When K2NiF4-type Ba2SnO4 is calculated with r²SCAN, the elastic stiffness coefficient c33 is 197.9 GPa, the elastic stiffness coefficient c44 is 43.51 GPa, the polycrystalline Poisson's ratio ν (Hill average) is 0.283, the longitudinal sound velocity vl (polycrystalline) is 5.290 km s⁻¹, the polycrystalline shear wave velocity is 2.912 km s⁻¹ and the elastic-constant Debye temperature TD is 379.9 K. When CdI2-type CoBr2 is calculated with r2SCANh, the cell volume per atom is 26 Å³/atom. We ran r2SCAN+rVV10 on YPt3 (111) covered by ZrTe (10-11) and found that its ideal work of separation is 3.35 J m-2, its shortest nearest-neighbour distance across the interface is 2.50 Å and its contact potential Vc is -1.19 eV. We ran r2SCAN+rVV10 on Tl6TaVS8 (P-43m) and found that its average Bader volume of Tl is 28.9 Å³, its average Bader volume of Ta is 14.4 Å³, its average Bader volume of V is 9.8 Å³ and its average Bader volume of S is 29.7 Å³. When LaPtAl (Pbcm) is calculated with r²SCAN, the cell volume per atom is 22 Å³/atom. We ran r2SCAN+rVV10 on Sr2ZnP2 (Ibam) (temp. 600 K) and found that its single-grain lattice thermal conductivity κl (a axis, 100 nm grain) is 1.2 W/m·K, its κL along b in a single 100 nm grain is 0.98 W/m·K and its lattice contribution to the thermal conductivity along c within one grain of size 100 nm is 1.3 W/m·K. When Hf2SnO6 (P-31m) is calculated with WC, the cell volume per atom is 12 Å³/atom. We ran r²SCAN on NaCaLaH6 (P3) (temp. 300 K) and found that its cubic anharmonic force as a percentage of the harmonic force at classical thermal displacements is 21, its percent 4-phonon contribution to τ⁻¹ of heat-carrying phonons is 17 and its tunnelling contribution as a percentage of thermal conductivity is 12. When CaLaPtZn (Amm2) is calculated with r²SCAN, the (ρλ)_max (worst transport axis) is 25.4 ×10⁻¹⁶ Ω m². When CrP4O12 (P-1) is calculated with r2SCAN+U, the 11 component of the elastic stiffness tensor in Voigt notation is 88.6 GPa, the 12 component of the elastic stiffness tensor in Voigt notation is 10.4 GPa, the 13 component of the elastic stiffness tensor in Voigt notation is 16.0 GPa, the 22 component of the elastic stiffness tensor in Voigt notation is 81.3 GPa, the 23 component of the elastic stiffness tensor in Voigt notation is 14.2 GPa and the 33 component of the elastic stiffness tensor in Voigt notation is 76.6 GPa. We ran r2SCAN+rVV10 on Zn2Sn2As3P (C2) and found that its 44 component of the elastic stiffness tensor in Voigt notation is 49.5 GPa, its 55 component of the elastic stiffness tensor in Voigt notation is 33.8 GPa, its 66 component of the elastic stiffness tensor in Voigt notation is 49.7 GPa, its 15 component of the elastic stiffness tensor in Voigt notation is -11.1 GPa, its 25 component of the elastic stiffness tensor in Voigt notation is -0.1 GPa and its 35 component of the elastic stiffness tensor in Voigt notation is 12.5 GPa. We ran HSE06+D3 on (C3AsN3BrF7)(C3AsN3F8)3 (P1) and found that its cell volume per atom is 14 Å³/atom. We ran r2SCAN shifted to the HSE06 gap on Rb3Sc(AsO4)2 (P-3m1) and found that its photon energy at which the direct absorption coefficient reaches 1 μm⁻¹ is 6.39 eV, its calculated E_onset − Eg is 0.61 eV, its photon energy at which the direct absorption coefficient reaches 10 μm⁻¹ is 6.77 eV, its linear absorption coefficient (direct transitions, 589 nm) is 0.00 per μm and its limiting efficiency of a 0.5-micrometre-thick solar cell based on the direct absorption spectrum is 0.0 %. We ran G₀W₀@HSE06 on Fr8Te3 (Pm-3m) (start: HSE06) and found that its lowest direct HSE06+G0W0 bandgap is 0.62 eV and its Eg^dir − Eg (HSE06+G0W0) is 0.27 eV. When CaCu2Si8O20 (P-42_1c) is calculated with r²SCAN, the average Bader volume of Ca is 11.7 Å³, the average Bader volume of Cu is 11.7 Å³, the average Bader volume of Si is 2.7 Å³ and the average Bader volume of O is 16.7 Å³. We ran r2SCAN+rVV10 on CrO3 (C2/c) and found that its ratio of bulk to shear moduli (K/G) is 2.25, its longitudinal acoustic velocity is 3.33 km s⁻¹, its vt is 1.76 km s⁻¹, its mean acoustic wave velocity is 1.96 km s⁻¹, its TD is 241 K and its κ_min is 0.65 W/m·K. When Hf3Zn3N (Fd-3m) is calculated with r²SCAN, the average linear thermal expansivity at room temperature is 10.1 ppm/°C, the mean coefficient of linear thermal expansion from 300 to 1000 K is 10.9 ppm/°C, the mean linear CTE at room temperature (full QHA) is 10.6 ppm/°C, the electronic part of the thermal expansion is 0.2 ppm/°C, the mean Gruneisen coefficient γ(300 K) is 1.75 and the thermal pressure slope αV·KT at room temperature is 4.4 MPa/K. When Sr3PdZn2Sb4 (Cm) (non-spin-polarized) is calculated with r²SCAN, the mass density is 5.90 g/cc, the E_coh is 3.11 eV/atom and the DOS(EF) is 0.148 per eV per atom. When Pmmm KAuO2(010) on Cmcm BaPdS2(110) is calculated with r2SCAN+rVV10 with HSE06 band edges, the band offset VBM(KAuO2) − VBM(BaPdS2) is -1.11 eV and the band offset CBM(KAuO2) − CBM(BaPdS2) is 0.59 eV. When Cu2ZnIn (P4/mmm) is calculated with r²SCAN, the ε2 at 0.5 eV excluding the intraband (Drude) term is 11, the ε2 at 0.75 eV excluding the intraband (Drude) term is 5.7, the ε2 at 1 eV excluding the intraband (Drude) term is 5.9, the ε2 at 1.25 eV excluding the intraband (Drude) term is 18, the ε2 at 1.5 eV excluding the intraband (Drude) term is 38 and the ε2 at 2 eV excluding the intraband (Drude) term is 33. We ran r2SCAN+DMFT at 600 K with a fixed double counting on WMn (Pm-3m) (double counting: fixed, bands: r2scan, kelvin: 600) and found that its minimum of the magnetic-ion character at the VBM and at the CBM (DMFT, 0 if gapless or if the gap is set by a wide band) is 0.00 %. We ran r²SCAN on Hf4C2BiTe (P-6m2) and found that its DOS at EF with SOC is 0.32 per eV per atom. We ran r2SCAN with HSE06 band edges on a V_O center in α-cristobalite GeO2 (under the most favorable growth conditions for the defect) and found that its E_form at the VBM (q = +1) is -1.01 eV, its E_form at the VBM (q = 0) is 0.66 eV, its E_form at the VBM (q = -1) is 6.02 eV and its E_form at the VBM (q = -2) is 11.95 eV. We ran r2SCAN+rVV10 on CsRb2CaCl5 (Immm) and found that its magnitude of the Rb quadrupole coupling constant is 10.4 MHz, its highest Rb NQR frequency is 5.22 MHz, its zz component of the Ca electric-field-gradient tensor in its principal axis system is 0.64 ×10²¹ V/m², its η of the EFG at Ca is 0.55, its magnitude of the Ca quadrupole coupling constant is 0.634 MHz and its highest Ca NQR frequency is 0.132 MHz.